* β-gallium oxide (space group #12): r2SCAN meta-GGA static dielectric constant 10.9; vs measured: static permittivity = 10 (approximate)